DFT (r2SCAN) gives Ba4Nb2WMoO12 in I41/amd a volume of the conventional unit cell of 1090 Å³ and a number of atoms in the cell of 80.